Calculated properties

ZnCdMg2O4 (Cm, no. 8) / DFT (PBEsol) / m_h* (harmonic average over directions) 0.834 m_0 / VRH shear modulus G 33.33 GPa / isotropic Young's modulus in the Voigt–Reuss–Hill (VRH) scheme 91.37 GPa / Hill-averaged Poisson ratio 0.371 / v_L (polycrystal) 5.876 km s⁻¹